compound & method & spacing [Å] \\
\hline
Sr(111)–LaScO$_{3}$(100) (orthorhombic perovskite type) interface & r²SCAN+rVV10 & 2.28 \\